Calculated properties

With LDA, we obtain for rock salt CsCl (Fm-3m) a Poisson's ratio (Hill) of 0.330, a speed of sound (longitudinal, polycrystalline) of 2.837 km s⁻¹, an aggregate shear-wave velocity V_S of 1.428 km s⁻¹ and a Debye temperature derived from elastic moduli of 141.7 K. In the lab, CsCl (CsCl type, Pm-3m) shows a longitudinal speed of sound of 2.809 km/s (298 K, Hill average from single-crystal constants, ultrasonic pulse) and a transverse speed of sound of 1.576 km/s (293 K, Hill average from single-crystal constants, ultrasonic pulse). In the lab, CsCl (Pm-3m) shows a Poisson's ratio of 0.266 (298 K, adiabatic, Hill average of single-crystal elastic constants, ultrasonic) and a Debye temperature of 166 K.